DFT results

At the HSE06 + spin-orbit coupling level, positive charge carriers (holes) in CuAlOSe [P4/nmm, No. 129] shows a Seebeck coefficient at 600 K (doping 1e+18 per cm³) of 66 μV/K, a Seebeck coefficient at 600 K (doping 1e+19 per cm³) of 67 μV/K, a Seebeck coefficient at 600 K (doping 1e+20 per cm³) of 76 μV/K and a Seebeck coefficient at 600 K (doping 1e+21 per cm³) of 92 μV/K.
At the r²SCAN level, Mn4Ga2CN [P-3m1, No. 164] shows a nearest neighbours (Mn–C) of 2.00 Å, a nearest neighbours (Mn–N) of 2.02 Å and a nearest neighbours (Mn–Ga) of 2.66 Å.
At the r²SCAN level, V5Si3B [P63/mcm, No. 193] shows a permittivity at 633 nm (ε1) of -0.03 and a permittivity at 633 nm (ε2) of 18.
At the r²SCAN+rVV10 level, PuBr3 [C2/m, No. 12] shows an electrons per atom (filled shells, Pu 6d) of 1.9, an electrons per atom (filled shells, Pu 5f) of 5.2, a band centre from the valence band top (filled shells, Pu 5f) of -0.91 eV, an electrons per atom (filled shells, Br 4p) of 5.2 and a band centre from the valence band top (filled shells, Br 4p) of -2.95 eV.
According to HSEsol, Sc3Al2N5 [Immm] has a calculated band gap of 1.56 eV.
At the PBEsol level, Sc4Ir3Sn [P4/mmm, No. 123] shows a bulk modulus of 148 GPa.
At the PET-OMat-S (machine-learned potential) level, ZnIn4N4S [R3m, No. 160] shows a lowest optical phonon at the zone centre (negative if imaginary) of 38.08 cm⁻¹.
According to r²SCAN, Na7LuSeS [P3m1, No. 156] has a bulk modulus of 14 GPa.
At the r²SCAN level, β-YbBO3 (300 K) shows a lattice thermal conductivity of 5.5 W/(m K), an isotopically pure lattice thermal conductivity of 5.7 W/(m K), a lattice thermal conductivity in 100 nm grains of 3.9 W/(m K), a lattice thermal diffusivity of 2.3 mm²/s, an isochoric heat capacity of 2.40 MJ/(m³ K) and a heat capacity weighted anharmonic linewidth percent of frequency of 2.0.
At the r²SCAN level, Cd3Zn2Se2Te3 [Imm2, No. 44] ((010)-plane biaxial strain: +1%) shows a calculated band gap of 1.06 eV.
At the r²SCAN+rVV10 level, K4Ac3PuS8 [R-3m, No. 166] shows an electron mass (in the ab plane) of 8.4 m_e.
At the r²SCAN level, Ti5VAu2 [P-4m2, No. 115] shows a volume of 16.2 Å³/atom.